Calculated properties

CaY$_2$Ti$_2$O$_7$ [Cm], double counting: following, bands: pbesol, kelvin: 600 by PBEsol+DMFT at 600 K → proportion of the DMFT states at the poorer bandgap edge belonging to one kind of magnetic ion 83 %